Simulation summary

When argutite (GeO$_2$) is calculated with DFT (r2SCAN), the Frohlich coupling (hole) is 2.5 and the Frohlich coupling (electron) is 1.1.
When ordered In$_{0.75}$Al$_{0.25}$As [No. 215] is calculated with DFT (r2SCAN), the Frohlich coupling (hole) is 0.29 and the Frohlich coupling (electron) is 0.088.